DFT results

[vdW-DF] Se4SnW in No. 10: unit cell volume (6 atoms) = 165.6 Å³
[CHGNet 0.3.0 (machine-learned potential)] Ca2CoO3 in No. 71: unit cell volume = 154.1 Å³, number of atoms in the cell = 12
[GFN1-xTB (tight binding)] Bi2Te3 in No. 166: unit cell volume (hexagonal axes) = 453.4 Å³, number of formula units Z = 3, volume per atom = 30.22 Å³
[r2SCAN] GaNi6Ta in No. 123: unit cell volume (8 atoms) = 92.08 Å³
[MACE-MPA-0+D3(BJ) (machine-learned potential)] W2S3Se in P2/m: unit cell volume = 221.4 Å³, number of formula units Z = 2
[r²SCAN+U] CoF4 in No. 15: unit cell volume = 478.4 Å³, number of atoms in the cell = 40, volume per atom = 11.96 Å³
[r2SCAN] Cu3Tb7Te12 in No. 1: unit cell volume = 688.6 Å³, number of formula units Z = 1
[r²SCAN+rVV10] Al2Br6DyP in No. 13: unit cell volume = 1418 Å³, number of atoms in the cell = 40
[r²SCAN+D3(BJ)] Nb4S3Se4Te in No. 156: unit cell volume = 260.5 Å³, number of formula units Z = 1, volume per atom = 21.70 Å³
[r2SCAN] TlAg16B15Se32 in I-4: unit cell volume (Z = 2) = 2511 Å³
[r2SCAN] Ga2InLaO6 in No. 61: unit cell volume = 1062 Å³, number of formula units Z = 8
[WC] BaO6SnZr2 in No. 38: unit cell volume (20 atoms) = 292.0 Å³
[r²SCAN+U] LuFe2O4 in Cm: unit cell volume = 345.0 Å³, number of formula units Z = 4
[r²SCAN+U] CoO4V in No. 82: unit cell volume (12 atoms) = 235.9 Å³
[r2SCAN] LiPdIrF6 in P-31c: unit cell volume = 216.5 Å³, number of atoms in the cell = 18
[r2SCAN] AlGaNi3Si4 in No. 44: unit cell volume (18 atoms) = 241.6 Å³
[r2SCAN] NbRh4Zr5 in No. 123: unit cell volume = 181.4 Å³, number of atoms in the cell = 10
[HSE06] IrSiZr in No. 62: unit cell volume (Z = 4) = 190.5 Å³
[LDA] Ag2BiIn2 in No. 8 (remark: doubtful: it relaxed to a cell whose proportions differ from the given one's by over 8%): unit cell volume = 221.1 Å³, number of atoms in the cell = 10
[PET-OMat-S (machine-learned potential)] Se2TeZn3 in No. 164: unit cell volume (Z = 1) = 125.9 Å³
[r2SCAN] ScSi3N5 in Pnma: unit cell volume (Z = 4) = 400.3 Å³
[r2SCAN] IrNi4 in No. 87: unit cell volume = 114.1 Å³, number of atoms in the cell = 10
[PBEsol] AcInS2 in No. 11: unit cell volume (Z = 2) = 200.4 Å³
[r2SCAN] W4AgRhAl6 in P-3m1: unit cell volume = 174.6 Å³, number of formula units Z = 1, volume per atom = 14.55 Å³
[PBE+D3(BJ)] CdCl2-type Br2Cd in No. 166: unit cell volume (hexagonal axes, 9 atoms) = 261.9 Å³, volume per atom = 29.10 Å³
[r²SCAN+rVV10] NaSn3As3 in Pmc21: unit cell volume = 396.1 Å³, number of atoms in the cell = 14, volume per atom = 28.29 Å³
[rVV10] BaBrI in No. 216: unit cell volume = 523.5 Å³, number of formula units Z = 4
[LDA] S3Se5Sn4 in No. 156: unit cell volume = 273.1 Å³, number of formula units Z = 1
[PBEsol] O8SSeTe2 in No. 8: unit cell volume (24 atoms) = 364.4 Å³
[PBE] NbO12SnSr4Ti2 in No. 139: unit cell volume = 519.8 Å³, number of atoms in the cell = 40
[r²SCAN+rVV10] Pb4MgTeSe4 in I4/m: unit cell volume (Z = 2) = 569.8 Å³
[r2SCAN] Ba2BeN2 in I4/mmm: unit cell volume = 204.5 Å³, number of formula units Z = 2